[r²SCAN] Co2Rh9Ir (P4/mmm): distance to the convex hull = 32 meV/atom, atomization energy per atom = 5.45 eV per atom, total density of states (TDOS) at EF = 0.97 per eV per atom, band value of the electronic specific heat coefficient = 27.4 mJ/(mol K²), theoretical density = 12.71 g/cm³, SOC-corrected formation energy = 0.013 eV per atom
[r²SCAN] YMg3Pd (P2_1/m): distance to the convex hull = 28 meV/atom, atomization energy per atom = 3.07 eV per atom, total density of states (TDOS) at EF = 0.46 per eV per atom, band value of the electronic specific heat coefficient = 5.40 mJ/(mol K²), theoretical density = 3.99 g/cm³
[r²SCAN] HfZrIrCu (F-43m): distance to the convex hull = 76 meV/atom, atomization energy per atom = 6.34 eV per atom, total density of states (TDOS) at EF = 0.71 per eV per atom, band value of the electronic specific heat coefficient = 6.72 mJ/(mol K²), theoretical density = 12.55 g/cm³, SOC-corrected formation energy = -0.581 eV per atom
[r²SCAN] MgHfPtZn (F-43m): distance to the convex hull = 26 meV/atom, atomization energy per atom = 4.49 eV per atom, total density of states (TDOS) at EF = 0.48 per eV per atom, band value of the electronic specific heat coefficient = 4.56 mJ/(mol K²), theoretical density = 11.4 g/cm³, SOC-corrected formation energy = -0.679 eV per atom
[r²SCAN] Zr3FeAu (Fmmm): distance to the convex hull = 162 meV/atom, atomization energy per atom = 5.22 eV per atom, total density of states (TDOS) at EF = 0.89 per eV per atom, band value of the electronic specific heat coefficient = 10.50 mJ/(mol K²), theoretical density = 8.83 g/cm³, SOC-corrected formation energy = -0.199 eV per atom
[r²SCAN] Sc2MgSb2 (P4/mbm): distance to the convex hull = 112 meV/atom, atomization energy per atom = 3.76 eV per atom, total density of states (TDOS) at EF = 0.23 per eV per atom, band value of the electronic specific heat coefficient = 2.70 mJ/(mol K²), theoretical density = 5.05 g/cm³, SOC-corrected formation energy = -0.784 eV per atom
[r²SCAN] MoCo2Rh (Amm2): distance to the convex hull = 94 meV/atom, atomization energy per atom = 5.13 eV per atom, total density of states (TDOS) at EF = 0.59 per eV per atom, band value of the electronic specific heat coefficient = 5.52 mJ/(mol K²), theoretical density = 10.46 g/cm³
[r²SCAN] La2Co12Si7 (P-6): distance to the convex hull = 80 meV/atom, atomization energy per atom = 5.01 eV per atom, total density of states (TDOS) at EF = 0.66 per eV per atom, band value of the electronic specific heat coefficient = 32.6 mJ/(mol K²), theoretical density = 7.19 g/cm³
[r²SCAN] Ni6AsP (Amm2): distance to the convex hull = 76 meV/atom, atomization energy per atom = 4.51 eV per atom, total density of states (TDOS) at EF = 0.71 per eV per atom, band value of the electronic specific heat coefficient = 13.36 mJ/(mol K²), theoretical density = 8.59 g/cm³
[r²SCAN] Hf2ZrRhAu2Al3 (Amm2): distance to the convex hull = 0.0 meV/atom, atomization energy per atom = 5.40 eV per atom, total density of states (TDOS) at EF = 0.41 per eV per atom, band value of the electronic specific heat coefficient = 8.73 mJ/(mol K²), theoretical density = 10.63 g/cm³, SOC-corrected formation energy = -0.828 eV per atom
[r²SCAN] TaRhB (Cmcm): distance to the convex hull = 67 meV/atom, atomization energy per atom = 7.20 eV per atom, total density of states (TDOS) at EF = 0.62 per eV per atom, band value of the electronic specific heat coefficient = 4.41 mJ/(mol K²), theoretical density = 13.38 g/cm³, SOC-corrected formation energy = -0.669 eV per atom
[r2SCAN+rVV10] RbLuCuSe3 (Cmcm): distance to the convex hull = 30 meV/atom, atomization energy per atom = 4.29 eV per atom, total density of states (TDOS) at EF = 0.72 per eV per atom, band value of the electronic specific heat coefficient = 10.20 mJ/(mol K²), theoretical density = 5.97 g/cm³
[r²SCAN] ScPt6Cu5 (P2/m): distance to the convex hull = 58 meV/atom, atomization energy per atom = 5.23 eV per atom, total density of states (TDOS) at EF = 0.38 per eV per atom, band value of the electronic specific heat coefficient = 10.7 mJ/(mol K²), theoretical density = 15.11 g/cm³, SOC-corrected formation energy = -0.406 eV per atom
[r²SCAN] Fe12SiB5 (Immm): distance to the convex hull = 102 meV/atom, atomization energy per atom = 5.24 eV per atom, total density of states (TDOS) at EF = 0.60 per eV per atom, band value of the electronic specific heat coefficient = 25.2 mJ/(mol K²), theoretical density = 7.18 g/cm³
[r²SCAN] Am3SbO3 (C2/m): distance to the convex hull = 0.0 meV/atom, atomization energy per atom = 5.19 eV per atom, total density of states (TDOS) at EF = 0.65 per eV per atom, band value of the electronic specific heat coefficient = 10.71 mJ/(mol K²), theoretical density = 10.55 g/cm³, SOC-corrected formation energy = -2.694 eV per atom
[r²SCAN] Li2ScIrO6 (P21/c): distance to the convex hull = 84 meV/atom, atomization energy per atom = 5.01 eV per atom, total density of states (TDOS) at EF = 0.24 per eV per atom, band value of the electronic specific heat coefficient = 5.7 mJ/(mol K²), theoretical density = 5.64 g/cm³, SOC-corrected formation energy = -1.884 eV per atom
[r²SCAN] NdPtSn (Pnma) (remark: 4f levels left out): distance to the convex hull = 0.0 meV/atom, total density of states (TDOS) at EF = 0.50 per eV per atom, band value of the electronic specific heat coefficient = 3.57 mJ/(mol K²), theoretical density = 10.93 g/cm³, SOC-corrected formation energy = -1.123 eV per atom
[r²SCAN] Ag3Zn3Al (P6_3/m): distance to the convex hull = 14 meV/atom, atomization energy per atom = 2.41 eV per atom, total density of states (TDOS) at EF = 0.25 per eV per atom, band value of the electronic specific heat coefficient = 4.20 mJ/(mol K²), theoretical density = 8.36 g/cm³
[r²SCAN] Ca4MgIn5 (P4/mmm): distance to the convex hull = 46 meV/atom, atomization energy per atom = 2.70 eV per atom, total density of states (TDOS) at EF = 0.42 per eV per atom, band value of the electronic specific heat coefficient = 9.8 mJ/(mol K²), theoretical density = 4.66 g/cm³
[r2SCAN+U] PaPu6O12 (R-3): distance to the convex hull = 1 meV/atom, total density of states (TDOS) at EF = 0.63 per eV per atom, band value of the electronic specific heat coefficient = 28.3 mJ/(mol K²), theoretical density = 10.66 g/cm³, DOS at the Fermi level (SOC included) = 0.76 per eV per atom
[r²SCAN] EuCuAs (P6_3/mmc): distance to the convex hull = 0.0 meV/atom, atomization energy per atom = 3.96 eV per atom, total density of states (TDOS) at EF = 0.32 per eV per atom, band value of the electronic specific heat coefficient = 2.28 mJ/(mol K²), theoretical density = 7.64 g/cm³
[r²SCAN] Eu2O2Te (I4/mmm): distance to the convex hull = 5 meV/atom, atomization energy per atom = 5.15 eV per atom, total density of states (TDOS) at EF = 1.03 per eV per atom, band value of the electronic specific heat coefficient = 12.10 mJ/(mol K²), theoretical density = 7.27 g/cm³, SOC-corrected formation energy = -2.714 eV per atom
[r²SCAN] Cr2FeIr6 (Fmmm): distance to the convex hull = 81 meV/atom, atomization energy per atom = 6.20 eV per atom, total density of states (TDOS) at EF = 0.73 per eV per atom, band value of the electronic specific heat coefficient = 15.48 mJ/(mol K²), theoretical density = 17.78 g/cm³, SOC-corrected formation energy = -0.160 eV per atom
[r²SCAN] La14InAl (P4/mmm): distance to the convex hull = 29 meV/atom, atomization energy per atom = 3.95 eV per atom, total density of states (TDOS) at EF = 1.01 per eV per atom, band value of the electronic specific heat coefficient = 38.2 mJ/(mol K²), theoretical density = 6.24 g/cm³
[r²SCAN] Ta3Al2N (P4_132): distance to the convex hull = 2 meV/atom, atomization energy per atom = 6.70 eV per atom, total density of states (TDOS) at EF = 0.26 per eV per atom, band value of the electronic specific heat coefficient = 3.72 mJ/(mol K²), theoretical density = 11.81 g/cm³, SOC-corrected formation energy = -0.724 eV per atom
[r²SCAN] Ni9In2Sn (P4/mmm): distance to the convex hull = 51 meV/atom, atomization energy per atom = 4.23 eV per atom, total density of states (TDOS) at EF = 0.77 per eV per atom, band value of the electronic specific heat coefficient = 21.7 mJ/(mol K²), theoretical density = 9.61 g/cm³, SOC-corrected formation energy = -0.069 eV per atom
[r²SCAN] Ca3Ga2 (C2/c): distance to the convex hull = 9 meV/atom, atomization energy per atom = 2.84 eV per atom, total density of states (TDOS) at EF = 0.56 per eV per atom, band value of the electronic specific heat coefficient = 6.65 mJ/(mol K²), theoretical density = 3.18 g/cm³
[r2SCAN+rVV10] CrSeS (P21/m): distance to the convex hull = 103 meV/atom, atomization energy per atom = 3.89 eV per atom, total density of states (TDOS) at EF = 0.50 per eV per atom, band value of the electronic specific heat coefficient = 3.57 mJ/(mol K²), theoretical density = 4.80 g/cm³
[r²SCAN] Zr2CoZn3 (R-3m): distance to the convex hull = 48 meV/atom, atomization energy per atom = 3.72 eV per atom, total density of states (TDOS) at EF = 0.44 per eV per atom, band value of the electronic specific heat coefficient = 6.24 mJ/(mol K²), theoretical density = 7.58 g/cm³
[r2SCAN+rVV10] Sr2La4As3O2 (I4/mmm): distance to the convex hull = 48 meV/atom, atomization energy per atom = 5.33 eV per atom, total density of states (TDOS) at EF = 0.21 per eV per atom, band value of the electronic specific heat coefficient = 5.4 mJ/(mol K²), theoretical density = 5.75 g/cm³
[r²SCAN] CuAgIn (Ima2): distance to the convex hull = 67 meV/atom, atomization energy per atom = 3.04 eV per atom, total density of states (TDOS) at EF = 0.19 per eV per atom, band value of the electronic specific heat coefficient = 1.38 mJ/(mol K²), theoretical density = 9.22 g/cm³
[r²SCAN] Ba4Cu3Zn (Pmm2): distance to the convex hull = 50 meV/atom, atomization energy per atom = 2.69 eV per atom, total density of states (TDOS) at EF = 0.70 per eV per atom, band value of the electronic specific heat coefficient = 13.12 mJ/(mol K²), theoretical density = 4.69 g/cm³